* Ti3VCN3 (space group P4mm, No. 99): HSE average DOS within approximately ±0.2 eV of the Fermi level 0.356 states/eV per atom
* PtxIr1−xS2 (x = 0.619) (space group P-3m1, No. 164), random mixed crystal: r2SCAN+rVV10 E_f -0.4 eV/atom
* indium antimonate (space group Cmmm, No. 65), evaluated at temperature T = 300 K: r²SCAN lattice thermal conductivity 33 W/(m·K), kL (no isotope scattering) 34 W/(m·K), lattice thermal conductivity of a polycrystal with 100 nm grains 18 W/(m·K), phonon thermal diffusivity 13 mm²/s, constant-volume volumetric heat capacity ρc_v 2.51 MJ/(m³ K), heat-capacity-weighted phonon–phonon linewidth in per cent of frequency 0.93
* MnFe8 (space group I4/mmm, No. 139): r²SCAN shear modulus of elasticity 59 GPa
* Nb12Sn3Sb (space group Pmmm, No. 47): r²SCAN elastic constant C11 249 GPa, elastic constant C12 134 GPa, elastic constant C13 135 GPa, elastic constant C22 248 GPa, elastic constant C23 139 GPa, elastic constant C33 247 GPa
* Na2V(SO4)F3 (space group P-1): r2SCAN+U and HSE06 static dielectric constant 6
* Zn2PbSiAs4 (space group I-4): r2SCAN's bands fitted to HSE06's (with spin-orbit coupling) bandgap of the input band structure (HSE06 with SOC) 0.59 eV
* ordered HfS0.5SeTe0.5 (space group P3m1, No. 156), uniaxial strain ε = +0.75% along [11-20]: rVV10 frequency of the lowest Γ-point optical mode (negative values denote imaginary frequencies) 20.67 cm-1
* Hf3SnO8 (space group P2, No. 3), electron carriers: HSE06 with spin–orbit coupling Seebeck coefficient (1e+18 cm⁻³ doping, 600 K) -600 μV/K, Seebeck coefficient (1e+19 cm⁻³ doping, 600 K) -403 μV/K, Seebeck coefficient (1e+20 cm⁻³ doping, 600 K) -215 μV/K, Seebeck coefficient (1e+21 cm⁻³ doping, 600 K) -83 μV/K
* ordered Ba0.25Ca0.75F2 (space group Pm-3m, No. 221): r²SCAN average electron effective mass 0.61 m_e
* Y2Co7 (space group R-3m), (0001) surface, ending in Co over Y and, on the other side, ending in Y over 3 Co: r²SCAN avg. surface energy γs 1.66 J/m^2, isotropic part of the mean tensile surface stress 2.9 N/m
* Mg2Ag3Ga (space group Cmmm, No. 65): r²SCAN Ag 4d PDOS at EF (states/eV/Ag atom) 0.033, Ga 4s PDOS at EF (states/eV/Ga atom) 0.083, Ga 4p PDOS at EF (states/eV/Ga atom) 0.44